Simulation summary

Y3Pd in Cmcm by r2SCAN meta-GGA -> 4d orbital population per Y atom (occupied states) 2.0, occupied Y 4d band center relative to the Fermi level -1.35 eV, 4d orbital population per Pd atom (occupied states) 9.2, occupied Pd 4d band center relative to the Fermi level -3.58 eV
Ca₃Ag₄I₁₀ in P1̄ by r2SCAN meta-GGA -> mass per unit volume 4.49 g/cm3, signed distance to the hull of all other phases (positive above) 20 meV atom⁻¹, cohesive energy (E_coh) 2.90 eV per atom
CeCuSe₂ in P2₁/c by r2SCAN meta-GGA -> heat of formation -1.5 eV per atom
Ca2CdAs2 in Cmc21 by r2SCAN meta-GGA -> conduction band edge slope dE_c/dT at 300 K with fixed lattice parameters -0.23 meV/K, zero-point renormalization of the conduction band minimum at fixed lattice parameters -34 meV, conduction band edge shift at 300 K (fixed lattice) -83 meV
P41212 SiO2(001) on I-43d Sc4C3(100) by r²SCAN+rVV10 with HSE06 band edges -> valence band step from Sc₄C₃ to SiO₂ -5.52 eV, conduction band step from Sc₄C₃ to SiO₂ 1.06 eV
HfO₂ in Pca2₁, complex of a lanthanum dopant on a hafnium site and a lanthanum dopant on a hafnium site by PBE0 (remark: the host may rearrange around La_Hf–La_Hf(+1); the host may rearrange around La_Hf(+1)) -> pairing energy (energy cost of separating the pair) for (La_Hf-La_Hf)⁺¹ from La_Hf⁰ + La_Hf⁺¹ 0.54 eV
YNi₂Cu₁₀ in Fmmm by r2SCAN meta-GGA -> density of states at the Fermi energy 0.47 per eV per atom
TiV2Pd9 in P-3m1, double counting: fixed, bands: pbesol, kelvin: 600 by PBEsol+DMFT at 600 K with a fixed double counting, paramagnetic -> Eg (DMFT, paramagnetic) 0.0 eV, DMFT mass enhancement 1/Z 2.50, Sommerfeld constant per formula unit calculated within DMFT 169.7 mJ/(mol K²), largest dynamically screened local magnetic moment along a single axis in the paramagnetic phase (DMFT) 1.79 μB, largest instantaneous local magnetic moment along one axis from DMFT 2.47 μB
Pb₄SeSTe₂ in I4̄ by DFT (PBEsol) -> atomic volume 41 A^3/atom
CrFe4Rh in F-43m, neutral Rh-on-Cr antisite, 24-atom cell, from the pure elements by r2SCAN meta-GGA (remark: doubtful) -> defect formation energy -1.4 eV
Ba₂YO₃F in P4/nmm by r2SCAN meta-GGA -> rate of change of the band gap with pressure -5.8 meV/GPa, calculated band gap volume deformation potential 0.49 eV, calculated hydrostatic deformation potential of the lowest direct gap (dE/d ln V) 0.51 eV, bulk modulus B 84.3 GPa
hexagonal GeO₂, (101̄1) face, 10.3 Å thick film by DFT (PBEsol) -> surface electron affinity (EA) 6.8 eV
Si₀.₆₃Ca₀.₃₇O₀.₆₈N₀.₆₃ glass by r²SCAN+rVV10 (remark: a learned potential made the glass) -> average Born dynamical charge of calcium 2.39 e, average Born dynamical charge of nitrogen -2.30 e, average Born dynamical charge of oxygen -1.98 e, average Born dynamical charge of silicon 3.05 e
monoclinic Pt₆Si₅ (001) contact to cubic LiCl (100) by r²SCAN+rVV10 with HSE06 band edges (remark: this method failed a lab check: a barrier's change between two metals on one substrate) -> Ec − EF at the interface 3.87 eV, EF − Ev at the interface 4.03 eV
Li₂ZrP₂ in P3̄m1 by r2SCAN meta-GGA -> lightness (L*) 73, CIE a* -7, CIELAB b* (+ yellow, − blue) 22, CIE 1976 a,b chroma 23
Nb2Ni2Sn in Cmmm by r2SCAN meta-GGA -> small-sphere absorption in water over the 400–700 nm range 10 μm²/μm³, small-sphere absorption in water over the 700–1350 nm range 4.2 μm²/μm³